hexagonal Ba5SrIn3 [P6_3/mcm, #193]; r2SCAN; total magnetic moment per atom 0.00 μB per atom
orthorhombic LaGa4Al [Cmcm, #63]; r2SCAN; ρλ figure of merit along the worst transport axis 15.7 ×10⁻¹⁶ Ω m²
monoclinic KSbSeS [C2, #5]; r2SCAN+rVV10; mean atomic volume 30.5 Å³/atom
Im-3m Fe(110) on P63/mmc BN(0001); r2SCAN+rVV10 with HSE06 band edges (remark: this method failed a lab check: a barrier's change between two metals on one substrate); Schottky barrier to the conduction band 2.48 eV; Schottky barrier to the valence band 3.04 eV
triclinic Ru2Ga13 [P-1, #2]; r2SCAN; plasma frequency ωp 3.42 eV; rms electron group velocity at EF 5.52 ×10⁵ m/s; product of electrical resistivity ρ and carrier mean free path λ 26.0 ×10⁻¹⁶ Ω m²; minimum plasma frequency 1.88 eV; maximum plasma energy ħω_p 4.44 eV; figure of merit ρλ along the optimal transport axis 17.1 ×10⁻¹⁶ Ω m²
delafossite AgCrO2 [R-3m, #166]; r2SCAN+U; VB1–VB2 splitting in the spin channel of the VBM 0.00 eV
YWB4 [Pbam], neutral Y vacancy, Y-rich; r2SCAN; formation enthalpy 5.89 eV
tetragonal PdCuSn [I4/mmm, #139], (001) face, 20.3 Å thick film; PBEsol (remark: doubtful); near-Fermi-level density of states (DOS, window half-width ≈ 0.2 eV) 0.440 states/eV per atom
trigonal YBiIrO6 [P-31c, #163]; r2SCAN; B0 118 GPa
orthorhombic Zr2AlGe3 [Amm2, #38]; r2SCAN; plasma frequency ωp 3.50 eV; rms electron group velocity at EF 5.78 ×10⁵ m/s; product of electrical resistivity ρ and carrier mean free path λ 24.9 ×10⁻¹⁶ Ω m²; minimum plasma frequency 2.64 eV; maximum plasma energy ħω_p 4.53 eV; figure of merit ρλ along the optimal transport axis 16.1 ×10⁻¹⁶ Ω m²
monoclinic In2GeI8 [C2/m, #12]; r2SCAN+rVV10; ρ 4.79 g/cm^3; E_hull (compound itself excluded from the hull) 30 meV per atom; cohesive energy of the solid 2.41 eV per atom
Zr2Zn2Sn [Fdd2]; r2SCAN; total magnetic moment per atom 0.00 μB per atom